r²SCAN with the coupling to phonons gives C15 CaAl2 a r2SCAN Sommerfeld coefficient of 3.85 mJ/(mol K²). r²SCAN with the coupling to phonons predicts that Sc3Ni2Zn3 (P-62m) has a r2SCAN Sommerfeld coefficient of 20.71 mJ/(mol K²). r²SCAN with the coupling to phonons gives Y4ZrN5 (I4/m) a r2SCAN Sommerfeld coefficient of 4.57 mJ/(mol K²). r²SCAN with the coupling to phonons gives TiAsTe (Immm) a r2SCAN Sommerfeld coefficient of 0.81 mJ/(mol K²). r²SCAN with the coupling to phonons predicts that Cs2K (I4/mmm) has a r2SCAN Sommerfeld coefficient of 8.64 mJ/(mol K²). r²SCAN with the coupling to phonons gives Pr2GaAl2Ge (Pmm2) a r2SCAN Sommerfeld coefficient of 6.91 mJ/(mol K²). r²SCAN with the coupling to phonons predicts that AgAu7 (Fm-3m) has a r2SCAN Sommerfeld coefficient of 6.07 mJ/(mol K²). r²SCAN with the coupling to phonons predicts that TiPt6Sn (Fm-3m) has a r2SCAN Sommerfeld coefficient of 4.63 mJ/(mol K²).